First-principles data

| Crystal | Symmetry | Functional | Volume per atom [A^3/atom] |
|---|---|---|---|
| TcNiTlF6 | Imma | r²SCAN+U | 15 |